At the DFT-HSE06 level, orthorhombic MgY₂O₄ (Cmce, no. 64) shows a cell volume V of 340.8 Å³ and a number of formula units Z of 4.

At the r2SCAN+D4 level, C40 VSi₂ shows a cell volume V (9 atoms) of 111.3 Å³.

At the DFT-PBEsol level, CdSiBi2 (I-42d) shows a cell volume V of 528.0 Å³ and a number of formula units Z of 4.

According to r2SCAN+rVV10, tetragonal CsGa₅Sb₆ (P4₂/nnm, no. 134) has a cell volume V of 1508 Å³, a number of formula units Z of 4 and a volume per atom of 31.41 Å³.

At the DFT-r2SCAN level, cubic V₃Co₃Ga₂ (Pn3̄m, no. 224) shows a cell volume V (16 atoms) of 192.8 Å³.

According to DFT-r2SCAN, tetragonal EuAu₂Al₂ (I4/mmm, no. 139) has a cell volume V (10 atoms) of 209.7 Å³.

According to DFT-r2SCAN, orthorhombic Li₂SiOS₂ (Cmc2₁, no. 36) has a cell volume V (24 atoms) of 408.7 Å³ and a volume per atom of 17.03 Å³.

At the r2SCAN+rVV10 level, hexagonal SmTaB₄ (P6/mmm, no. 191) shows a cell volume V (Z = 1) of 63.60 Å³.

According to SevenNet-0 (machine-learned potential), monoclinic Zr₄SeS (C2/m, no. 12) has a cell volume V (24 atoms) of 507.1 Å³.

According to LDA+U, CrVO4-type InVO₄ has a cell volume V of 317.1 Å³, a number of atoms in the cell of 24 and a volume per atom of 13.21 Å³.

At the PET-OMAD-S (machine-learned potential) level, monoclinic In₆N₂AsPSb₂ (Cm, no. 8) shows a cell volume V (24 atoms) of 597.5 Å³.

According to DFT-PBEsol, Mg2Zn2STe3 (Pmm2) has a cell volume V of 223.1 Å³ and a number of formula units Z of 1.

According to DFT-r2SCAN, trigonal Zn₂SnTe₃ (P3̄m1, no. 164) has a cell volume V of 156.1 Å³ and a number of formula units Z of 1.

At the SevenNet-l3i5+D3(BJ) (machine-learned potential) level, Mg3ZnHg2O6 (Pm) shows a cell volume V of 144.0 Å³, a number of atoms in the cell of 12 and a volume per atom of 12.00 Å³.

According to DFT-r2SCAN, tetragonal Ti₃Os₂Bi₂ (I4/mmm, no. 139) has a cell volume V (14 atoms) of 280.4 Å³.

At the PET-OMAD-S (machine-learned potential) level, ScAlN2 (I41/amd) shows a cell volume V of 158.0 Å³, a number of formula units Z of 4 and a volume per atom of 9.873 Å³.

At the DFT-PBE level, orthorhombic Ba₂SrZr₃O₉ (Cmmm, no. 65) shows a cell volume V of 447.3 Å³, a number of formula units Z of 2 and a volume per atom of 14.91 Å³.

According to DFT-HSE06, tetragonal LuAs₂O₄Cl (P4/mmm, no. 123) has a cell volume V of 108.9 Å³ and a number of formula units Z of 1.

According to SevenNet-0 (machine-learned potential), ZnZrF6 (P-31c) has a cell volume V of 241.5 Å³ and a number of atoms in the cell of 16.

At the DFT-PBEsol level, Sc2MnAgC (P4/mmm) shows a cell volume V (Z = 1) of 77.25 Å³ and a volume per atom of 15.45 Å³.

At the PET-OMAD-S (machine-learned potential) level, tetragonal LiCdBN₂ (I4̄m2, no. 119) shows a cell volume V of 146.1 Å³, a number of formula units Z of 2 and a volume per atom of 14.61 Å³.

At the DFT-r2SCAN level, rhombohedral Ti₂VTa₂C₅ (R3̄m, no. 166) shows a cell volume V (hexagonal axes, 30 atoms) of 309.1 Å³ and a volume per atom of 10.30 Å³.

At the r2SCAN+rVV10 level, monoclinic CoIrGeSi₃ (Cm, no. 8) shows a cell volume V (12 atoms) of 171.4 Å³ and a volume per atom of 14.28 Å³.

According to r2SCAN+rVV10, triclinic C₂₁H₁₆ClNO (P1̄, no. 2) has a cell volume V of 794.4 Å³, a number of formula units Z of 2 and a volume per atom of 9.930 Å³.

According to DFT-r2SCAN, La2Y3Rh2 (C2/m) has a cell volume V (14 atoms) of 395.6 Å³.

According to DFT-PBEsol, KMgBi (P4/nmm) has a cell volume V of 198.0 Å³, a number of formula units Z of 2 and a volume per atom of 33.00 Å³.

At the DFT-PBE level, cubic TaNiSi (F4̄3m, no. 216) shows a cell volume V of 182.4 Å³ and a number of formula units Z of 4.

At the EAM (force field) level, tetragonal Fe₅Pt₃PdNi (P4mm, no. 99) shows a cell volume V (Z = 1) of 125.4 Å³.

According to DFT-PBEsol, rhombohedral BiIn₃O₆ (R3, no. 146) has a cell volume V (hexagonal axes, Z = 3) of 407.8 Å³.

At the PET-MAD-S 1.6+D3(BJ) (machine-learned potential) level, Ba3As2S8 (P-3m1) shows a cell volume V (Z = 1) of 343.6 Å³.

According to r2SCAN+rVV10, Zn2Si2As3P (C2) has a cell volume V of 329.3 Å³ and a number of formula units Z of 2.

At the AM05 level, rhombohedral ZnMnSSe (R3m, no. 160) (remark: not the ground state) shows a cell volume V (hexagonal axes, Z = 3) of 208.3 Å³.